Simulation summary

We ran r²SCAN on ZrNbCu2Si4 [P4mm] and found that its minimum Cu–Si interatomic distance is 2.39 angstrom, its Si–Si nearest-neighbor distance is 2.56 angstrom, its minimum Nb–Si interatomic distance is 2.68 angstrom and its minimum Zr–Si interatomic distance is 2.72 angstrom. When monoclinic K₂TlUS₄ [P2/m, #10] is calculated with r2SCAN+rVV10, the minimum U–S interatomic distance is 2.52 angstrom, the minimum K–S interatomic distance is 3.06 angstrom and the minimum Tl–S interatomic distance is 3.08 angstrom. When tetragonal NbOF₃ [P-42₁m, #113] is calculated with r2SCAN+rVV10, the minimum Nb–O interatomic distance is 1.80 angstrom and the minimum Nb–F interatomic distance is 1.84 angstrom. When rhombohedral Dy(HCO₂)₃ [R3m, #160] is calculated with r²SCAN, the minimum H–C interatomic distance is 1.09 angstrom, the minimum C–O interatomic distance is 1.25 angstrom and the minimum Dy–O interatomic distance is 2.35 angstrom. We ran r²SCAN on Sr2Ag2RuO6 [C2/m] and found that its minimum Ru–O interatomic distance is 1.86 angstrom, its minimum Ag–O interatomic distance is 2.05 angstrom and its minimum Sr–O interatomic distance is 2.49 angstrom. When trigonal ZrNi₃Zn₂ [P-3m1, #164] is calculated with r²SCAN, the minimum Ni–Zn interatomic distance is 2.39 angstrom and the minimum Zr–Ni interatomic distance is 2.60 angstrom. We ran r²SCAN on Na4Sc3VSe8 [R-3m] and found that its minimum V–Se interatomic distance is 2.64 angstrom, its minimum Sc–Se interatomic distance is 2.71 angstrom and its minimum Na–Se interatomic distance is 2.95 angstrom. When Ba5PdAg [P21/m] is calculated with r²SCAN, the minimum Ba–Pd interatomic distance is 3.15 angstrom and the minimum Ba–Ag interatomic distance is 3.39 angstrom. We ran r2SCAN+rVV10 on rhombohedral P₄O₉ [R-3c, #167] and found that its minimum P–O interatomic distance is 1.44 angstrom. We ran r²SCAN on Y4NbN5 [I4] and found that its minimum Nb–N interatomic distance is 2.09 angstrom and its minimum Y–N interatomic distance is 2.37 angstrom. We ran r²SCAN on monoclinic HoHP₄O₁₂ [P2₁/c, #14] and found that its minimum H–O interatomic distance is 1.01 angstrom, its minimum P–O interatomic distance is 1.48 angstrom and its minimum Ho–O interatomic distance is 2.24 angstrom. We ran r²SCAN on orthorhombic W₃Cr₁₃ [Amm2, #38] and found that its Cr–Cr nearest-neighbor distance is 2.56 angstrom and its minimum W–Cr interatomic distance is 2.60 angstrom. We ran r²SCAN on orthorhombic KV₂SbO₈ [Pnma, #62] and found that its minimum V–O interatomic distance is 1.59 angstrom, its minimum Sb–O interatomic distance is 1.96 angstrom and its minimum K–O interatomic distance is 2.67 angstrom. We ran r²SCAN on monoclinic KLiYF₅ [P2₁/c, #14] and found that its minimum Li–F interatomic distance is 1.84 angstrom, its minimum Y–F interatomic distance is 2.20 angstrom and its minimum K–F interatomic distance is 2.61 angstrom. When tetragonal Sr₂Rh₃PtGa₄ [P-4m2, #115] is calculated with r²SCAN, the minimum Rh–Ga interatomic distance is 2.51 angstrom, the minimum Pt–Ga interatomic distance is 2.52 angstrom and the minimum Sr–Ga interatomic distance is 3.28 angstrom. We ran r²SCAN on Ni8In2P [P4/mmm] and found that its minimum Ni–P interatomic distance is 2.22 angstrom, its Ni–Ni nearest-neighbor distance is 2.53 angstrom and its minimum Ni–In interatomic distance is 2.59 angstrom. When Ba5Mg19Si12 [P-62m] is calculated with r²SCAN, the minimum Mg–Si interatomic distance is 2.59 angstrom and the minimum Ba–Si interatomic distance is 3.45 angstrom. We ran r2SCAN+rVV10 on monoclinic Cs₂CrSe₂S [C2/c, #15] and found that its minimum Cr–S interatomic distance is 2.18 angstrom, its minimum Cr–Se interatomic distance is 2.38 angstrom and its minimum Cs–S interatomic distance is 3.46 angstrom. When cubic Ti₆AuSb [Pm-3, #200] is calculated with r²SCAN, the Ti–Ti nearest-neighbor distance is 2.50 angstrom, the minimum Ti–Au interatomic distance is 2.86 angstrom and the minimum Ti–Sb interatomic distance is 2.89 angstrom. We ran r²SCAN on tetragonal FeAgSn₄ [I4/mcm, #140] and found that its minimum Fe–Sn interatomic distance is 2.82 angstrom and its minimum Fe–Ag interatomic distance is 2.92 angstrom. We ran r²SCAN on orthorhombic Ca₃Ni₆Sn₅ [Immm, #71] and found that its minimum Ni–Sn interatomic distance is 2.54 angstrom, its Ni–Ni nearest-neighbor distance is 2.56 angstrom and its minimum Ca–Ni interatomic distance is 2.96 angstrom. We ran r²SCAN on cubic ZrIr₂Zn [Fm-3m, #225] and found that its minimum Ir–Zn interatomic distance is 2.73 angstrom and its minimum Zr–Ir interatomic distance is 2.73 angstrom. When monoclinic ScHfNiSi₂ [C2/m, #12] is calculated with r²SCAN, the minimum Ni–Si interatomic distance is 2.26 angstrom, the minimum Sc–Si interatomic distance is 2.69 angstrom and the minimum Hf–Si interatomic distance is 2.75 angstrom. When trigonal KZnPuCl₆ [P-31c, #163] is calculated with r2SCAN+rVV10, the minimum Zn–Cl interatomic distance is 2.47 angstrom, the minimum Pu–Cl interatomic distance is 2.73 angstrom and the minimum K–Cl interatomic distance is 3.08 angstrom.